Calculated properties

formula & symmetry & system & functional & result \\
\hline
tetragonal ordered In₀.₂Sc₀.₈N & I4/m & (001) biaxial strain, ε = +0.75% & optB88-vdW & mean electron effective mass 0.56 m_e \\
Hg2ZnCd3S2Se4 & P1 & - & Stillinger-Weber (force field) & shear modulus (Hill average) 28.86 GPa; Young's modulus (Hill average) 74.38 GPa; highest zone-centre vibration of the computed cell 400.4 cm⁻¹; energy of mixing from HgZn2SSe2 and HgCd2SSe2 in the Cm structure 4.739 meV/atom; Poisson's ratio (Hill average) 0.289; longitudinal speed of sound in a polycrystal 3.924 km/s \\